Computed values

Q: What does r2SCAN+rVV10 give for PaTe2At2 (C2/m)?
A: The magnetic moment is 0.00 μB per formula unit.

Q: What does r2SCAN+rVV10 give for Au3 Er3 Sb4 (I4̄3d) (remark: 4f moments left out)?
A: The magnetic moment is 0.00 μB per formula unit.

Task: estimate the TASK result for Cd1 Fe1 Sn1 (P4/nmm).
Answer: magnetic moment 0.00 μB per formula unit

Q: What does DFT-LDA give for Br2 Co1 Cr1 S2 (Pmm2) (remark: another spin order may be lower)?
A: The magnetic moment is 2.96 μB per formula unit.

Q: What does r2SCAN meta-GGA give for KSc11Se16 (R-3m)?
A: The magnetic moment is 0.00 μB per formula unit.

Task: estimate the r2SCAN meta-GGA result for B1 Ir24 Zn24 (Pm).
Answer: magnetic moment 0.00 μB per formula unit

Q: What does r2SCAN meta-GGA give for Co1 In1 La4 Sn1 (Cmcm)?
A: The magnetic moment is 0.00 μB per formula unit.

Task: estimate the r2SCAN meta-GGA result for Cl4 Os1 Sc4 (C2/c).
Answer: magnetic moment 0.00 μB per formula unit

Q: What does GGA-PBE give for Cr1 Ni1 P1 (Pnma)?
A: The magnetic moment is 0.00 μB per formula unit.

Q: What does r2SCAN+U give for Cr8 O21 (P1̄)?
A: The magnetic moment is 0.00 μB per formula unit.

Task: estimate the r2SCAN+rVV10 result for alpha-sodium antimony disulfide.
Answer: magnetic moment 0.00 μB per formula unit

Q: What does r2SCAN meta-GGA give for F6 Os1 Tl2 (P3̄m1)?
A: The magnetic moment is 0.00 μB per formula unit.